r2SCAN predicts that Pt3Ni2 (P-1) has a shear modulus of 81 GPa and a Young's modulus of 218 GPa.
r2SCAN+rVV10 gives BiInMg (Pnma) a nearest neighbours (Mg–Bi) of 2.98 Å and a nearest neighbours (In–Bi) of 3.14 Å.
GFN1-xTB (tight binding) gives W2TiS5Te (Cm) (+0.5% biaxial strain in the (001) plane) (remark: doubtful: it relaxed to a cell whose proportions differ from the given one's by over 8%) an energy relative to the unstrained cell of 0.367 meV/atom and a mean in-plane stress, positive in tension of 0.651 GPa.
r2SCAN+rVV10 predicts that hexagonal YB2(10-11)/cubic Ag2O(110) has a shortest distance across of 1.38 Å and an interface dipole of -1.22 eV.